DFT results

At the r²SCAN+D3(BJ) level, C₆H₅I₂N (space group P2₁2₁2₁, no. 19) shows a distance from hydrogen to the furthest atom in its first coordination sphere of 1.084 Å.